formula; space group; case; method; result
barium phosphide (Ba5P4); Cmce; Vac_{Ba}^×, site 4a at 0 0 0, Ba-rich; r2SCAN+rVV10; "unrelaxed formation energy 3.99 eV; change of net moment 0.0 μB"
nickel platinum selenide (Ni5PtSe8); F-43m; -; DFT-r2SCAN; calculated band gap with spin-orbit coupling 0.00 eV
WC-type ZrTe; -; Na_{Zr}, 4.17% Na; DFT-PBEsol; density of states within about 0.4 eV of the Fermi level 0.379 states/eV per atom
bismuth copper oxide (BiCu6O8); Fm-3m; -; DFT-r2SCAN; "bulk over shear modulus 3.25; longitudinal sound speed 5.75 km/s; transverse sound speed 2.69 km/s; mean sound speed 3.02 km/s; Debye temperature 379 K; minimum lattice thermal conductivity 1.1 W/(m K)"
vanadium ruthenium zirconium nitride (VRu5ZrN7); R3m; on the lattice of VTi5ZrN7; DFT-PBEsol; "density of states within about 0.4 eV of the Fermi level 0.713 states/eV per atom; spin polarisation near the Fermi level -5.40 %; largest spin moment on one atom 0.369 μB"
MgB2C2; Cmce; -; DFT-HSE06; calculated band gap 1.89 eV
orthorhombic perovskite NaTaO3; Pnma; -; DFT-r2SCAN; "shear modulus 103 GPa; Young's modulus 247 GPa"
La-Mg-Pd compound LaMg9Pd3; C2/m; -; DFT-r2SCAN; "width of hyperbolic range 0.00 eV; mean interband ε2 from 800 to 2500 nm 53"